Task: estimate the r2SCAN result for molybdenum chromium nickel phosphide (MoCrNi$_{2}$P$_{4}$) (space group P$\bar{6}$m2).
Answer: conventional cell volume 103.8 Å³ and number of formula units Z 1

Q: What does r2SCAN+rVV10 give for CaIn$_{2}$Bi intermetallic (space group P4mm)?
A: The conventional cell volume (4 atoms) is 112.6 Å³.

Task: estimate the LDA result for PdSiC (space group F$\bar{4}$3m).
Answer: conventional cell volume (12 atoms) 153.8 Å³

Q: What does r2SCAN give for LaAu$_{3}$Zn$_{5}$ intermetallic (space group Pnma)?
A: The conventional cell volume (72 atoms) is 1271 Å³.

Q: What does r2SCAN give for Ca2HfO4 (space group Pbca)?
A: The conventional cell volume (Z = 4) is 384.2 Å³.

Q: What does HSE06 give for KYO2 (space group P63/mmc)?
A: The conventional cell volume (8 atoms) is 128.2 Å³.

Q: What does PBEsol give for V$_{5}$Ru$_{3}$ intermetallic (space group P4/mmm)?
A: The conventional cell volume is 104.0 Å³ and the number of atoms in the cell is 8.

Task: estimate the r2SCAN+D3(BJ)-ATM result for LaCO$_{3}$F (space group P$\bar{6}$2m).
Answer: conventional cell volume 222.9 Å³, number of formula units Z 3 and volume per atom 12.38 Å³

Q: What does r2SCAN+SOC give for TaW$_{2}$Mo intermetallic (space group Pm)?
A: The conventional cell volume is 65.05 Å³ and the number of formula units Z is 1.

Task: estimate the PET-OMAD-S (machine-learned potential) result for yttrium platinum gallium silicide (YPt$_{2}$GaSi) (space group P4/nmm).
Answer: conventional cell volume (Z = 2) 173.2 Å³ and volume per atom 17.32 Å³

Task: estimate the PBE result for CdIn intermetallic (space group Cmmm).
Answer: conventional cell volume (Z = 6) 304.5 Å³ and volume per atom 25.37 Å³

Q: What does r2SCAN give for copper germanide (Cu$_{4}$Ge) (space group I4/m)?
A: The conventional cell volume (10 atoms) is 121.2 Å³ and the volume per atom is 12.12 Å³.